Calculated properties

Formula & Symmetry & Theory & Result \\
\hline
wurtzite InSb & P63mc & GGA-PBE & unit cell volume (4 atoms) 146.1 Å³ \\
ZnGa2SiP4 & I-42m & MACE-MPA-0+D3(BJ) (machine-learned potential) & unit cell volume (Z = 2) 312.9 Å³ \\